formula	symmetry	case	method	result
orthorhombic Cu6 In1 Ti1	Pmm2	(1,1) superlattice	r2SCAN	average DOS within approximately ±0.4 eV of the Fermi level 0.478 states/eV per atom
WMoRuCo5	P1	-	HISS	average DOS within approximately ±0.4 eV of the Fermi level 0.358 states/eV per atom
cubic Mg1 Ni4 Zn1	F$\bar{4}$3m	-	PBEsol	average DOS within approximately ±0.4 eV of the Fermi level 0.946 states/eV per atom
monoclinic Au8 Cu1 Sn2	C2/m	-	HSE06	average DOS within approximately ±0.4 eV of the Fermi level 0.271 states/eV per atom
CsCl-type ZrRu	-	-	LDA (VWN)	average DOS within approximately ±0.4 eV of the Fermi level 0.406 states/eV per atom
orthorhombic Al4 Co4 Ta1 Ti3	Pmm2	-0.5% isotropic strain within the (001) plane	OFR2	average DOS within approximately ±0.4 eV of the Fermi level 0.971 states/eV per atom
orthorhombic Ga4 Mg2 Zn3	Fmmm	substitutional cadmium impurity at the gallium site (Cd$_{Ga}$), substitution level 1/16	r2SCAN+SOC	average DOS within approximately ±0.4 eV of the Fermi level 0.307 states/eV per atom
orthorhombic Ag2 B1	Pnnm	at the lattice parameters of Pd$_{2}$B	PBEsol	average DOS within approximately ±0.4 eV of the Fermi level 0.475 states/eV per atom; maximum zone-centre phonon frequency ω$_{max}$ of the modelled cell 637.8 cm-1
cubic O1 Sc4	Pm$\bar{3}$m	substitutional tungsten impurity at the scandium site (W$_{Sc}$) (12-fold site), substitution level 1/32	r2SCAN+rVV10	average DOS within approximately ±0.4 eV of the Fermi level 1.277 states/eV per atom
trigonal Al2 N2 Ti3 V1	P$\bar{3}$m1	P$\bar{3}$m1-type order, 0% pairs of dissimilar atoms	rSCAN	average DOS within approximately ±0.4 eV of the Fermi level 0.468 states/eV per atom
cubic Ba1 Bi1 N3	Pm$\bar{3}$m	-	HSE06	average DOS within approximately ±0.4 eV of the Fermi level 0.813 states/eV per atom
tetragonal Fe2 Hf3 Ni1	P4/mmm	-	PBEsol	average DOS within approximately ±0.4 eV of the Fermi level 0.784 states/eV per atom
orthorhombic Ru1 Si2	Pnnm	at the lattice parameters of CoSi$_{2}$	vdW-DF-C09	average DOS within approximately ±0.4 eV of the Fermi level 0.531 states/eV per atom
tetragonal As1 Cu1 V1	P4/nmm	-	optB88-vdW	average DOS within approximately ±0.4 eV of the Fermi level 0.604 states/eV per atom
monoclinic Au1 Pd1 Sn8	P2/c	(2,2) superlattice	PBEsol	average DOS within approximately ±0.4 eV of the Fermi level 0.390 states/eV per atom
trigonal Au4 Ba1 Sr7	P3m1	-	PBEsol	average DOS within approximately ±0.4 eV of the Fermi level 0.756 states/eV per atom; VRH shear modulus G 5.93 GPa; Young's modulus (Voigt–Reuss–Hill average) 15.88 GPa; maximum zone-centre phonon frequency ω$_{max}$ of the modelled cell 112.9 cm-1; mixing enthalpy with respect to P$\bar{3}$m1 Ba$_{2}$Au and P$\bar{3}$m1 Sr$_{2}$Au 0.936 meV per atom; Poisson's ratio ν$_{H}$ in the Hill approximation 0.339